- orthorhombic GaSnNO₄ (Pmn2₁, orthorhombic): r2SCAN+rVV10 ρ 4.92 g/cm3, formation energy with respect to competing phases 70 meV/atom, cohesive energy per atom 4.81 eV atom⁻¹
- rhombohedral ZrTa₂O₇ (R3̄m, rhombohedral): r2SCAN+rVV10 ρ 8.86 g/cm3, formation energy with respect to competing phases 166 meV/atom, cohesive energy per atom 7.43 eV atom⁻¹
- orthorhombic YAl₂N₃ (Cmc2₁, orthorhombic): r2SCAN ρ 4.12 g/cm3, formation energy with respect to competing phases 99 meV/atom, cohesive energy per atom 5.92 eV atom⁻¹
- Ba4PBiO (I4mm): r2SCAN ρ 5.427 g/cm3, average nearest-neighbor distance 2.904 Å, unit-cell edge length a 5.179 Å, cell length c 18.37 Å, average P-site bond length (9 nearest neighbors) 3.542 Å
- monoclinic Cu₃VS₃ (P2, monoclinic): r2SCAN+rVV10 ρ 4.74 g/cm3, formation energy with respect to competing phases 85 meV/atom, cohesive energy per atom 4.37 eV atom⁻¹, DOS at the Fermi level 0.13 per eV per atom
- Hf6ZnAl2 (I4/mmm): r2SCAN ρ 11.02 g/cm3, formation energy with respect to competing phases 48 meV/atom, cohesive energy per atom 5.45 eV atom⁻¹, DOS at the Fermi level 0.54 per eV per atom
- orthorhombic ZrRuSi₄C₆ (Pmm2, orthorhombic): PBEsol ρ 4.552 g/cm3, average nearest-neighbor distance 1.913 Å, unit-cell edge length a 3.131 Å, b-axis lattice constant 3.183 Å, cell length c 13.79 Å, average Ru-site bond length (4 nearest neighbors) 1.950 Å
- amorphous Si95Mg5 oxynitride with 16% N: r2SCAN+rVV10 (remark: a learned potential made the glass; the cells have voids) mass density 2.41 g/cm3
- Th2Si3 (Imm2): r2SCAN ρ 7.76 g/cm3, formation energy with respect to competing phases 59 meV/atom, cohesive energy per atom 5.80 eV atom⁻¹, DOS at the Fermi level 0.65 per eV per atom
- monoclinic SrMnF₅ (C2/c, monoclinic): r2SCAN+U (remark: elastically unstable) ρ 3.94 g/cm3
- orthorhombic YCoGa (Pnma, orthorhombic): r2SCAN ρ 6.62 g/cm3, formation energy with respect to competing phases 52 meV/atom, cohesive energy per atom 4.35 eV atom⁻¹, DOS at the Fermi level 0.59 per eV per atom
- Mn5Fe5Si6 (Amm2), no spin: r2SCAN ρ 6.99 g/cm3, cohesive energy per atom 4.26 eV atom⁻¹, DOS at the Fermi level 0.85 per eV per atom